Computed values

* Mn3Al2Ge in Cmmm: r²SCAN unit-cell volume 166.8 Å³, number of formula units Z 2
* Hf2PdAg in P4/mmm: MACE-MPA-0 (machine-learned potential) unit-cell volume 76.56 Å³, number of atoms in the cell 4, volume per atom 19.14 Å³
* Al2Cr2Te5 in P63/mmc: r2SCAN+rVV10 unit-cell volume 513.2 Å³, number of atoms in the cell 18
* cubic MgPt in P2_13: PET-OMAD-S (machine-learned potential) unit-cell volume (8 atoms) 127.0 Å³, volume per atom 15.88 Å³
* triclinic Al4MoC3 in P-1: r²SCAN unit-cell volume 897.3 Å³, number of atoms in the cell 64, volume per atom 14.02 Å³
* monoclinic Al3GaP2As2 in Pm: PBEsol unit-cell volume (8 atoms) 172.7 Å³
* monoclinic ZrHf5C4N2 in C2/m: PET-OMat-S (machine-learned potential) unit-cell volume 296.7 Å³, number of formula units Z 2
* cubic double perovskite MoCaBa2O6: revTPSS unit-cell volume (Z = 4) 595.9 Å³, volume per atom 14.90 Å³
* Sr7Ag7CuCd(AsO4)8 in Cm: HSE06 unit-cell volume 1687 Å³, number of atoms in the cell 112
* rhombohedral ScCsO2 in R-3m: r²SCAN unit-cell volume (hexagonal axes) 195.4 Å³, number of formula units Z 3, volume per atom 16.28 Å³
* Co3NiB4 in Cm: optPBE-vdW unit-cell volume 127.4 Å³, number of formula units Z 2
* trigonal Zn2HgS2Te in P3m1: Stillinger-Weber (force field) unit-cell volume 147.1 Å³, number of formula units Z 1